With r2SCAN, we obtain for tetragonal K5TaO4 [P4/nbm] a width of the transparency window above the lowest plasmon of 4.47 eV, a width of the hyperbolic energy window of 1.22 eV, a metric chroma (C*) of 48, a L* of 49, a redness (a*) of 2 and a CIE 1976 colour parameter b* of 48.
Calculations on rhombohedral Tb2PS [R-3m] with r2SCAN yield a width of the transparency window above the lowest plasmon of 0.31 eV, a width of the hyperbolic energy window of 0.00 eV, a metric chroma (C*) of 22, a L* of 43, a redness (a*) of -10 and a CIE 1976 colour parameter b* of -20.